Simulation summary

1. Y2ScIn3AlGaN8 (Cm): PET-OMAD-S (machine-learned potential) volume of the conventional unit cell 380.7 Å³, number of atoms in the cell 32, volume per atom 11.90 Å³
2. Al3Sn (I4/mmm, No. 139): DFT-PBEsol volume of the conventional unit cell 151.9 Å³, number of atoms in the cell 8
3. GeBi2S2Te2 (Imm2, No. 44): vdW-DF-cx volume of the conventional unit cell 418.9 Å³, number of atoms in the cell 14
4. Ba3Si2 (P43212, No. 96): PBE+D3(BJ) volume of the conventional unit cell 656.9 Å³, number of formula units Z 4, volume per atom 32.84 Å³
5. wolframite-type manganese molybdate: RPBE volume of the conventional unit cell (12 atoms) 143.2 Å³
6. MoGeSi (P-62m, No. 189): vdW-DF3-opt1 volume of the conventional unit cell 136.4 Å³, number of atoms in the cell 9
7. FeNiB2 (Pmn21, No. 31): DFT-r2SCAN volume of the conventional unit cell 63.84 Å³, number of formula units Z 2
8. CdO (F-43m): DFT-PBEsol volume of the conventional unit cell (8 atoms) 128.6 Å³
9. CaGa2SnAs4 (I-42m, No. 121): r²SCAN+rVV10 volume of the conventional unit cell 429.8 Å³, number of atoms in the cell 16
10. Co2Ni2PdPt5Cu6 (P1, No. 1): DFT-PBEsol volume of the conventional unit cell 201.7 Å³, number of atoms in the cell 16
11. Gd3EuB24 (P4/mmm, No. 123): PBE+U volume of the conventional unit cell 280.8 Å³, number of formula units Z 1
12. Cr2Fe (Cmcm, No. 63): DFT-PBEsol volume of the conventional unit cell (Z = 4) 132.0 Å³
13. NaHV2O6 (R3, No. 146): DFT-PBEsol volume of the conventional unit cell (hexagonal axes) 322.7 Å³, number of formula units Z 3
14. Cs2Ag3Se2Cl (R-3m, No. 166): DFT-PBE volume of the conventional unit cell (hexagonal axes) 927.6 Å³, number of atoms in the cell 24
15. Tl2TcBr5Cl (I4mm, No. 107): r²SCAN+rVV10 volume of the conventional unit cell 522.9 Å³, number of atoms in the cell 18
16. Ni2OSI2 (Pmm2): rev-vdW-DF2 volume of the conventional unit cell (6 atoms) 126.1 Å³, volume per atom 21.01 Å³
17. BaHfGeO5 (C2/c, No. 15): DFT-r2SCAN volume of the conventional unit cell 475.5 Å³, number of atoms in the cell 32
18. Li8MgGe (P4/m, No. 83): DFT-PBE volume of the conventional unit cell 180.3 Å³, number of formula units Z 1
19. chromium aluminum carbide (R3m, No. 160): DFT-r2SCAN volume of the conventional unit cell (hexagonal axes) 135.0 Å³, number of atoms in the cell 12
20. VRhSn (F-43m, No. 216): B1WC volume of the conventional unit cell (12 atoms) 211.4 Å³, volume per atom 17.62 Å³
21. Cu2ZnSiSe4 (Pc): DFT-HSE06 volume of the conventional unit cell (16 atoms) 345.1 Å³
22. LaPtSiGe (Amm2, No. 38): DFT-HSE06 volume of the conventional unit cell (Z = 4) 323.4 Å³
23. PdAuSnSb (P3m1): PW91 volume of the conventional unit cell (4 atoms) 89.83 Å³, volume per atom 22.46 Å³
24. Hg2SeTe (R-3m): DFT-PBEsol volume of the conventional unit cell (hexagonal axes) 300.6 Å³, number of formula units Z 3
25. GaAlO3 (R32): DFT-r2SCAN volume of the conventional unit cell (hexagonal axes, Z = 6) 272.1 Å³, volume per atom 9.070 Å³
26. lutetium niobate (Pban, No. 50): DFT-PBEsol volume of the conventional unit cell 138.2 Å³, number of formula units Z 2
27. Na2TcI6 (R-3, No. 148): r²SCAN+rVV10 volume of the conventional unit cell (hexagonal axes) 917.5 Å³, number of atoms in the cell 27
28. Sn2Ge9Pb (P3m1): DFT-HSE06 volume of the conventional unit cell 315.9 Å³, number of atoms in the cell 12
29. CaNi2Al (R-3m, No. 166): DFT-PBEsol volume of the conventional unit cell (hexagonal axes) 212.2 Å³, number of formula units Z 3
30. Mo3As2P (P-62c): PET-OMat-S (machine-learned potential) volume of the conventional unit cell (Z = 2) 188.3 Å³
31. ordered Ba0.5Sr0.5Dy2O4 (Pmc21, No. 26): PBE0 volume of the conventional unit cell 422.0 Å³, number of atoms in the cell 28
32. Pb3Te2I2 (R-3m, No. 166): r²SCAN+rVV10 volume of the conventional unit cell (hexagonal axes) 790.9 Å³, number of atoms in the cell 21